| Formula | Symmetry | Theory | Result |
|---|---|---|---|
| SrAl2O4 | P21/m | r²SCAN | volume of the conventional unit cell (Z = 2) 155.4 Å³; volume per atom 11.10 Å³ |
| iron beryllium boride Fe4Be21B3 | R-3m | r²SCAN | volume of the conventional unit cell (hexagonal axes) 1299 Å³; number of atoms in the cell 168 |